First-principles data

We ran PET-OMAD-S (machine-learned potential) on Sc2Ag2Ti2Se5S3 (space group Cm, monoclinic) and found that its unit-cell volume is 604.8 Å³ and its number of atoms in the cell is 28. We ran r²SCAN+D3(BJ) on IrSe2 (space group R-3m, rhombohedral) and found that its cell volume (hexagonal axes) is 189.8 Å³ and its number of atoms in the cell is 9.